DFT results

| formula | space group | method | incompressibility [GPa] |
|---|---|---|---|
| Bi2SeS2 | No. 71 | r²SCAN+rVV10 | 41 |
| La2RhIrP2O2 | P-4m2 | r2SCAN meta-GGA | 108 |
| MgTiF6 | Fm-3m | MACE-MPA-0 (machine-learned potential) | 74 |
| NaC10NF14 | No. 2 | r2SCAN meta-GGA | 8 |